Simulation summary

At the LDA level, HgPb$_4$S$_3$Se$_2$ [I4mm] shows a volume of the conventional unit cell of 491.6 Å³ and a number of formula units Z of 2.

According to PET-OMAD-S (machine-learned potential), BaMgSi [Pnma] has a volume of the conventional unit cell of 320.8 Å³, a number of atoms in the cell of 12 and a volume per atom of 26.73 Å³.

At the PET-OMAD-S (machine-learned potential) level, IrRh [R-3m] shows a volume of the conventional unit cell (hexagonal axes) of 82.61 Å³ and a number of atoms in the cell of 6.

According to PBEsol, Al$_2$AuBi$_2$ [C2/c] has a volume of the conventional unit cell of 468.3 Å³ and a number of formula units Z of 4.